Within r2SCAN meta-GGA, alpha-quartz-type GaAsO<sub>4</sub> [P3<sub>1</sub>21, trigonal] (at 300 kelvin) is found to have an a-axis lattice thermal conductivity of 3.2 W/mK, a lattice contribution to the b-axis thermal conductivity of 3.2 W/mK and a κ<sub>L</sub>,c of 5.7 W/mK.

Sr<sub>3</sub>ZnON<sub>2</sub> [P4/mmm, tetragonal] (at 300 kelvin) was studied in r2SCAN meta-GGA, where its κ<sub>L</sub> equals 5.5 W/mK, its lattice thermal conductivity κ<sub>l</sub> in the absence of isotopic disorder equals 5.6 W/mK, its lattice thermal conductivity at a grain size of 100 nm equals 3.9 W/mK, its lattice thermal diffusivity equals 2.8 mm²/s, its constant-volume heat capacity equals 1.97 MJ/(m³ K) and its heat-capacity-weighted phonon–phonon linewidth in per cent of frequency equals 3.0.

Within r²SCAN+rVV10, Ba<sub>2</sub>MgP<sub>2</sub> [Ibam, orthorhombic] (at 300 kelvin) is found to have an a-axis lattice thermal conductivity of 1.9 W/mK, a lattice contribution to the b-axis thermal conductivity of 1.7 W/mK and a κ<sub>L</sub>,c of 2.9 W/mK.

Within r2SCAN meta-GGA, YbPO<sub>4</sub> [I4<sub>1</sub>/amd, tetragonal] (at 600 kelvin) is found to have an a-axis lattice thermal conductivity of 5.5 W/mK, a lattice contribution to the b-axis thermal conductivity of 5.5 W/mK and a κ<sub>L</sub>,c of 7.4 W/mK.

Within r2SCAN meta-GGA, Cs<sub>4</sub>Pa<sub>3</sub>O<sub>10</sub> [I4/mmm, tetragonal] (at 300 kelvin) (remark: metallic, and in good metals electrons carry most of the heat; the lattice part leaves out scattering by electrons, so may be too high) is found to have a κ<sub>L</sub> of 3.2 W/mK, a lattice thermal conductivity κ<sub>l</sub> in the absence of isotopic disorder of 3.2 W/mK, a lattice thermal conductivity at a grain size of 100 nm of 2.5 W/mK, a lattice thermal diffusivity of 1.6 mm²/s, a constant-volume heat capacity of 1.95 MJ/(m³ K) and a heat-capacity-weighted phonon–phonon linewidth in per cent of frequency of 2.9.

Within r2SCAN meta-GGA, Zn<sub>2</sub>AlCr<sub>3</sub>S<sub>8</sub> [R-3m, rhombohedral] (at 300 kelvin) is found to have an a-axis lattice thermal conductivity of 19 W/mK, a lattice contribution to the b-axis thermal conductivity of 19 W/mK and a κ<sub>L</sub>,c of 17 W/mK.

Within r²SCAN+U, Ni3O4 [Cmmm] (at 300 K) is found to have an a-axis lattice thermal conductivity of 17 W/mK, a lattice contribution to the b-axis thermal conductivity of 18 W/mK and a κ<sub>L</sub>,c of 36 W/mK.

SrNiTeO<sub>6</sub> [P312, trigonal] (at 600 kelvin) was studied in r²SCAN+U, where its κ<sub>L</sub> equals 5.0 W/mK, its lattice thermal conductivity κ<sub>l</sub> in the absence of isotopic disorder equals 5.1 W/mK, its lattice thermal conductivity at a grain size of 100 nm equals 4.0 W/mK, its lattice thermal diffusivity equals 1.8 mm²/s, its constant-volume heat capacity equals 2.86 MJ/(m³ K) and its heat-capacity-weighted phonon–phonon linewidth in per cent of frequency equals 1.7.

BaMnAsF [P4/nmm] (at 300 K) was studied in r2SCAN meta-GGA, where its a-axis lattice thermal conductivity equals 7.2 W/mK, its lattice contribution to the b-axis thermal conductivity equals 7.2 W/mK and its κ<sub>L</sub>,c equals 4.2 W/mK.

Ga<sub>3</sub>AlN<sub>4</sub> [Cm, monoclinic] (at 300 kelvin) was studied in r2SCAN meta-GGA, where its κ<sub>L</sub> equals 140 W/mK, its lattice thermal conductivity κ<sub>l</sub> in the absence of isotopic disorder equals 150 W/mK, its lattice thermal conductivity at a grain size of 100 nm equals 33 W/mK, its lattice thermal diffusivity equals 55 mm²/s, its constant-volume heat capacity equals 2.52 MJ/(m³ K) and its heat-capacity-weighted phonon–phonon linewidth in per cent of frequency equals 0.30.

anti-PbCl2-type Rb<sub>2</sub>S (at 300 kelvin) was studied in r²SCAN+rVV10, where its κ<sub>L</sub> equals 0.69 W/mK, its lattice thermal conductivity κ<sub>l</sub> in the absence of isotopic disorder equals 0.69 W/mK, its lattice thermal conductivity at a grain size of 100 nm equals 0.61 W/mK, its lattice thermal diffusivity equals 0.58 mm²/s, its constant-volume heat capacity equals 1.19 MJ/(m³ K) and its heat-capacity-weighted phonon–phonon linewidth in per cent of frequency equals 5.5.

Within r2SCAN meta-GGA, Au3SbS3 [R3c] (at 600 K) is found to have a κ<sub>L</sub> of 0.52 W/mK, a lattice thermal conductivity κ<sub>l</sub> in the absence of isotopic disorder of 0.52 W/mK, a lattice thermal conductivity at a grain size of 100 nm of 0.45 W/mK, a lattice thermal diffusivity of 0.29 mm²/s, a constant-volume heat capacity of 1.77 MJ/(m³ K) and a heat-capacity-weighted phonon–phonon linewidth in per cent of frequency of 3.8.